DFT results

compound; symmetry; theory; result
W5Li7O16; Cm, no. 8; r²SCAN+U+rVV10, with HSE06's ε∞; maximum phonon frequency ω_max at Γ (with NAC) 928 cm-1
TiBeLa3S7; P6_3, no. 173; r²SCAN+U, with HSE06's ε∞; maximum phonon frequency ω_max at Γ (with NAC) 556 cm-1
FeVO4; C2/m; r²SCAN+U, with HSE06's ε∞; "maximum phonon frequency ω_max at Γ (with NAC) 1043 cm-1; maximum principal refractive index n_max 2.48"
MoYO3; Pnma, no. 62; r²SCAN+U, with HSE06's ε∞; "maximum phonon frequency ω_max at Γ (with NAC) 688 cm-1; static birefringence Δn(0) 0.9"
V3MoO6; R3; r²SCAN+U, with HSE06's ε∞; maximum phonon frequency ω_max at Γ (with NAC) 697 cm-1
FeMg3O4; C2/m, no. 12; r²SCAN+U, with HSE06's ε∞; maximum phonon frequency ω_max at Γ (with NAC) 711 cm-1